Task: estimate the r2SCAN result for La2Au3Ge in Fmmm.
Answer: width of hyperbolic range 0.00 eV and mean interband ε2 from 800 to 2500 nm 36